Computed values

| Compound | Space group | Method | Spin-spiral twist rate from the generalised Bloch theorem [° per nm] |
|---|---|---|---|
| MnTbO3 | Pnma | LDA+U | 0 |